Computed values

| Compound | Symmetry | Method | Remark | Bulk-to-shear modulus ratio | Speed of sound (longitudinal) [km/s] | Transverse sound velocity [km/s] | Average sound velocity [km/s] | T_Debye [K] | κ_ph,min [W/m-K] |
|---|---|---|---|---|---|---|---|---|---|
| tetragonal BaLaIn2 | P4/mmm | r2SCAN meta-GGA | metallic, and in good metals electrons carry most of the heat | 2.00 | 3.12 | 1.71 | 1.91 | 174 | 0.34 |
| orthorhombic ordered TiGa1.5Al0.5 | Cmmm | r2SCAN meta-GGA | metallic, and in good metals electrons carry most of the heat | 1.50 | 6.10 | 3.62 | 4.01 | 480 | 1.2 |
| triclinic AgPd(SO4)2 | P-1 | r2SCAN meta-GGA | - | 2.09 | 4.08 | 2.20 | 2.46 | 320 | 0.90 |
| V6FeGe | Pm-3 | r2SCAN meta-GGA | metallic, and in good metals electrons carry most of the heat | 1.96 | 6.69 | 3.69 | 4.11 | 521 | 1.4 |
| orthorhombic Ag(AsF6)F | Imma | r2SCAN meta-GGA | - | 2.03 | 2.28 | 1.24 | 1.39 | 166 | 0.43 |
| orthorhombic SrNb8O14 | Pbam | r2SCAN meta-GGA | - | 1.77 | 7.35 | 4.17 | 4.64 | 598 | 1.6 |
| C9H9F3N2O3S | P21 | r2SCAN+rVV10 | - | 2.93 | 3.62 | 1.75 | 1.97 | 275 | 0.87 |
| orthorhombic Zr3Rh2PdZnIn2 | Amm2 | r2SCAN meta-GGA | metallic, and in good metals electrons carry most of the heat | 2.86 | 4.78 | 2.33 | 2.62 | 296 | 0.75 |
| cubic RuIrZnSn | F-43m | r2SCAN meta-GGA | metallic, and in good metals electrons carry most of the heat | 2.20 | 5.13 | 2.73 | 3.05 | 368 | 0.97 |
| tetragonal K2PtBr4 (potassium tetrabromoplatinate(II)) | P4/mmm | r2SCAN+rVV10 | - | 1.74 | 2.49 | 1.42 | 1.58 | 147 | 0.29 |
| Ni2FeTaO6 | R3 | r2SCAN+U | - | 2.39 | 6.60 | 3.42 | 3.83 | 521 | 1.6 |
| monoclinic Cu2Sb2Se5 | C2/m | r2SCAN+rVV10 | metallic, and in good metals electrons carry most of the heat | 2.96 | 2.92 | 1.41 | 1.58 | 162 | 0.38 |
| orthorhombic Sc3WB7 | Cmcm | r2SCAN meta-GGA | metallic, and in good metals electrons carry most of the heat | 1.08 | 8.93 | 5.75 | 6.31 | 861 | 2.4 |
| Hf2Rh3Sn | P-3m1 | r2SCAN meta-GGA | metallic, and in good metals electrons carry most of the heat | 6.59 | 4.13 | 1.47 | 1.67 | 192 | 0.59 |
| HfVS4 | C2/m | r2SCAN+rVV10 | - | 1.57 | 3.85 | 2.26 | 2.51 | 275 | 0.63 |
| tetragonal MoIr5Al4 | P4/mmm | r2SCAN meta-GGA | metallic, and in good metals electrons carry most of the heat | 1.75 | 5.78 | 3.29 | 3.66 | 456 | 1.2 |
| cubic Cs2UBr6 (cesium hexabromouranate(IV)) | Fm-3m | r2SCAN+U | - | 2.03 | 1.96 | 1.07 | 1.19 | 104 | 0.20 |
| tetragonal LaSc5Al4 | P4/mmm | r2SCAN meta-GGA | metallic, and in good metals electrons carry most of the heat | 1.52 | 5.69 | 3.37 | 3.73 | 399 | 0.89 |
| C12H22ClNO4 | P21 | r2SCAN+rVV10 | - | 2.21 | 4.08 | 2.17 | 2.42 | 359 | 1.2 |
| monoclinic Sr2AgAu3 | Cm | r2SCAN meta-GGA | metallic, and in good metals electrons carry most of the heat | 2.74 | 2.96 | 1.46 | 1.64 | 168 | 0.38 |
| tetragonal Ta2Nb5Mo | I4/mmm | r2SCAN meta-GGA | metallic, and in good metals electrons carry most of the heat | 6.67 | 4.61 | 1.63 | 1.85 | 212 | 0.65 |
| rhombohedral Ca2YSbO6 | R3 | r2SCAN meta-GGA | - | 1.98 | 7.07 | 3.89 | 4.33 | 542 | 1.5 |
| monoclinic Lu2O2(O2) | C2/m | r2SCAN meta-GGA | - | 2.23 | 5.42 | 2.87 | 3.21 | 416 | 1.2 |
| tetragonal Pt5Sn2 | P4/mmm | r2SCAN meta-GGA | metallic, and in good metals electrons carry most of the heat | 2.95 | 4.13 | 2.00 | 2.24 | 257 | 0.67 |